Calculated properties

Mo6Ta5Zr [No. 12], neutral point defect Ta_Mo (14-fold site), supercell of 24 atoms by DFT (r2SCAN) (remark: doubtful: the result may have an error that comes from the set-up or the analysis) → mean outward NN displacement Δr around the defect 0.011 Å
B19 PtTi (101) surface [No. 51], terminated by Ti over Pt by DFT (r2SCAN) → direction-averaged surface stress (tensile positive) 0.5 N/m
Sr3GeO5 [No. 130], point defect C_O, Wyckoff position 16g (0.08, 0.66, 0.4) by hybrid DFT (HSE06) → (+4/+2) transition level above the valence band 1.92 eV, (+4/+2) transition level below the conduction band 2.70 eV, (+2/+1) double donor level above the valence band 1.94 eV, (+2/+1) double donor level below the conduction band 2.68 eV, (-1/-2) double acceptor level above the valence band 3.29 eV, (-1/-2) double acceptor level below the conduction band 1.33 eV
PdKPS4 [No. 136] by r2SCAN+rVV10 → bulk modulus 20 GPa
In3BP3As [P3m1] by MACE-MPA-0 (machine-learned potential) → volume 24 Å3/atom
Zn2Ir [No. 62] by DFT (r2SCAN) → ε_2^inter(3 eV) 12, ε_2^inter(5 eV) 12
calcite-type scandium orthoborate, point defect V_O, growth conditions most conducive to defect formation by r2SCAN with HSE06 band edges → defect formation energy ΔH_D,q (q = -4, E_F = E_V) 27.10 eV
rocksaline MgMoN2 (0001) grown on tetragonal CuGaSe2 (103) by r2SCAN+rVV10 → work of separation per unit area 1.80 J m⁻², minimum interfacial distance 1.91 Å, potential step due to the interface dipole -2.22 eV
In4YLa5 [No. 123] by DFT (r2SCAN) → net magnetic moment μ 0.0 Bohr magnetons per atom
HfGeSe3 [No. 148] by r2SCAN+D4 → exfoliation energy normalised by in-plane area 20.9 meV/Å^2, exfoliation energy per unit area without the van der Waals term 10.0 meV/Å^2
α-CdP2 (110)/hexagonal MoSe2 (0001) by r2SCAN+rVV10 with HSE06 band edges → hole barrier from CdP2 into MoSe2 0.346 eV, electron barrier from MoSe2 into CdP2 1.06 eV
Zr2PdAgF11 (11-1) surface [No. 12], terminated by F over AgF and F, from the bulk band edges by DFT (r2SCAN) → surface ionization energy 6.2 eV
orthorhombic TiEu2O5 by DFT (r2SCAN) → G-modulus 61.2 GPa, tensile modulus 160 GPa, Poisson coefficient 0.30, density 6.36 g/cm^3, bulk modulus −V(∂P/∂V) 136 GPa, elastic anisotropy index Aᵁ 0.29
orthorhombic ZnSb (100) grown on c-BN (100) by r2SCAN+rVV10 → work of separation per unit area 1.27 J m⁻², minimum interfacial distance 2.00 Å, potential step due to the interface dipole 0.515 eV
Al6Cu3Rh [No. 156] by PET-MAD-S 1.6 (machine-learned potential) → Voigt–Reuss–Hill shear modulus 76.18 GPa, polycrystalline Young's modulus (Hill) 188.1 GPa, C11 213.7 GPa, C12 77.66 GPa, C13 47.26 GPa, C33 293.2 GPa
Lu2CN2O2 [P63/mmc] by DFT (PBEsol) → frequency of the lowest Γ-point optical mode (negative values denote imaginary frequencies) 16.40 cm-1, ⟨ε_∞⟩ 4.249, long-wavelength refractive index n_∞ averaged over polarisation directions 2.061, birefringence n_∥ − n_⊥ relative to the optic axis 0.335
URbCl4 [No. 15] by hybrid DFT (HSE06) → calculated lowest direct bandgap 0.89 eV
Ir4MnLa2As3 [No. 115] by DFT (r2SCAN) → volume 18 Å3/atom
Zn4Cu2Sr9O14 [No. 12], point defect Al_Zn, 4i position, fractional coordinates 0.39, 0, 0.8 by DD-RSH-CAM → (+1/-1) transition level above the valence band 4.23 eV, (+1/-1) transition level below the conduction band 0.57 eV
AlCdNaF6 [No. 62] by DFT (r2SCAN) → max. phonon frequency 712 cm-1, maximum ω_LO(Γ) 712 cm-1, average phonon frequency 294 cm-1, Debye temperature from the mean phonon frequency 564 K, widest phononic band gap 32 cm-1, energy of zero-point lattice vibrations 54.7 meV/atom
Rb2Cr2TiSe6 [C2/m] by r2SCAN+rVV10 → 4p-projected electron count per Se site in the occupied bands 4.8, normalized first moment of the occupied Se 4p projected density of states about the VBM -2.74 eV
SnGa3Zn4La2 [No. 115] by DFT (r2SCAN) → 5p-projected electron count per Sn site in the occupied bands 3.1, band center ε_5p − E_F of occupied Sn states -3.40 eV
AuZr3O [No. 63] by DFT (r2SCAN) → volume 18 Å3/atom
Tl3PbIn3I8 [R-3m] by r2SCAN+rVV10 → EFG V_zz (Tl) 2.70 ×10²¹ V/m², quadrupole asymmetry parameter for thallium 0.62, EFG V_zz (Pb) 0.146 ×10²¹ V/m², quadrupole asymmetry parameter for lead 0.00, EFG V_zz (In) 1.01 ×10²¹ V/m², quadrupole asymmetry parameter for indium 0.54
Ti2GeSi [No. 11], Bi in dilute solid solution by DFT (r2SCAN) (remark: it replaces Ge; with a chemical potential of 0.0 eV for the replaced atom) → solution energy relative to the elemental solute 2.53 eV
CdAg2SiSeS3 [No. 7] by r2SCAN+rVV10 → ΔH_f -0.5 eV/atom
Bi2Na3SbS6 [No. 12] by DFT (r2SCAN) → electron DOS mass m_de 0.46 m_0, N_C (300 K) 7.9e+18 cm⁻³, energy separation between the two lowest conduction bands 0.65 eV, hole effective mass 1.2 m_0, m_dh* 2.0 m_0, effective density of states in the valence band at room temperature 6.8e+19 cm⁻³
MnSrF6 [No. 225] by r2SCAN+U shifted to the HSE06 gap → refractive index extrapolated to infinite wavelength 1.45, optical permittivity ε_opt 2.10, refractive index at 589 nm 1.46, Abbe number 41, energy at which direct absorption first reaches 1 per micrometre 6.49 eV, calculated absorption onset energy minus bandgap 0.68 eV
IrSi2 [No. 58] by PET-OMat-S (machine-learned potential) → bulk modulus 168 GPa
AlZn2Mg4 [No. 166] by DFT (r2SCAN) → EFG V_zz (Al) 0.06 ×10²¹ V/m², quadrupole asymmetry parameter for aluminum 0.00, size of the Al NMR quadrupolar coupling C_Q 0.211 MHz, highest nuclear quadrupole resonance frequency of aluminum 0.063 MHz
NiMgSc3 [No. 11] by DFT (r2SCAN) → Bader partial charge averaged over Sc sites 0.98 e, Bader partial charge averaged over Mg sites -0.91 e, Bader partial charge averaged over Ni sites -2.02 e
Ga2Ir3Ti [No. 123] by DFT (r2SCAN) → Drude plasma energy ħΩ_p 5.40 eV, √⟨v_F²⟩ 7.55 ×10⁵ m/s, product of electrical resistivity ρ and carrier mean free path λ 14.0 ×10⁻¹⁶ Ω m², minimum plasma energy ħω_p 5.18 eV, maximum plasma frequency 5.83 eV, ρλ product along the best axis 13.1 ×10⁻¹⁶ Ω m²